Computed values

| formula | symmetry | case | functional | κ_lat [W/m-K] | κ_lat without phonon-isotope scattering [W/m-K] | lattice thermal conductivity at a grain size of 100 nm [W/m-K] | lattice thermal diffusivity [mm²/s] | isochoric heat capacity Cv [MJ/(m³ K)] | anharmonic phonon linewidth as a percentage of phonon frequency (weighted by heat capacity) |
|---|---|---|---|---|---|---|---|---|---|
| AlN | R3m | at 600 K | r2SCAN meta-GGA | 90 | 90 | 52 | 26 | 3.43 | 0.49 |